Computed values

tetragonal In2AuCuPd2Zr2 (space group No. 115) was studied in r2SCAN, where its wavelength of the reflectance dip equals 540 nm and its reflectance at the dip minimum equals 37 %. Within r2SCAN, Na5TbMo4O16 (space group I41/a) is found to have a highest polar longitudinal optical phonon frequency of 950 cm⁻¹. Within r2SCAN, K2Cu5(OH)4Cl8·2H2O (space group Pc) is found to have a band gap pressure coefficient of -23.5 meV/GPa, a calculated hydrostatic deformation potential of the gap (dE_g/dlnV) of 0.56 eV, a calculated change in the smallest direct energy gap per unit volumetric strain of 0.56 eV, a volume scaling exponent of the magnetic moment of 0.07 and a bulk modulus B of 23.8 GPa. Within r²SCAN with HSE06 band edges, the S vacancy (VS) in tetragonal Ag2BeSnS4 (silver beryllium tin sulfide) (space group No. 82) is found to have a (2+/0) transition level above the valence band of 0.38 eV and a (2+/0) transition level below the conduction band of 1.70 eV. Within HSE06, substitutional Cl on the O site (ClO) in CaGeO3 wollastonite (lattice site 2i, frac. coords [0.23, 0.64, 0.54]) is found to have a (+/−) transition level above the valence band of 3.78 eV and a (+/−) transition level below the conduction band of 1.71 eV. monoclinic InGa3Al4As8 (indium gallium aluminum arsenide) (space group No. 5) (at a pressure of 3 GPa) was studied in r2SCAN, where its mean atomic volume equals 23 Å³/atom. triclinic WSc23Se24S24 (space group No. 1) was studied in r2SCAN, where its largest site-resolved magnetic moment equals 1.15 μB, its μ0M equals 0.00 T and its magnetic energy difference ΔE = E_other − EFM (lowest-energy other order) equals -7 meV per magnetic atom. Within r²SCAN+rVV10 and r²SCAN, trigonal Ca3Mg2Cu2Sb4 (calcium magnesium copper antimonide) (space group No. 164) is found to have a vibrational frequency with the highest IR intensity of 163 cm⁻¹, an IR intensity of the most intense mode of 926 km/mol, a total infrared absorption intensity of 2900 km/mol and a highest polar longitudinal optical phonon frequency of 266 cm⁻¹. trigonal SrHg5P4 (strontium mercury phosphide) (space group No. 164) was studied in r2SCAN, where its enthalpy of formation equals 0.0 eV atom⁻¹. Within r2SCAN, full-Heusler TiFe2Si is found to have a highest polar longitudinal optical phonon frequency of 443 cm⁻¹. In7P3As4 (space group R3m) was studied in r2SCAN, where its unit cell dimension a equals 4.258 angstrom and its cell length c equals 73.00 angstrom. Within HSE06+SOC, p-type conduction in norsethite BaMgC2O6 (space group No. 166) is found to have a maximum power factor divided by relaxation time at room temperature of 8.0 ×10¹⁰ W/(m K² s), a maximum power factor divided by relaxation time at 600 K of 20 ×10¹⁰ W/(m K² s) and a maximum power factor divided by relaxation time at 900 K of 33 ×10¹⁰ W/(m K² s).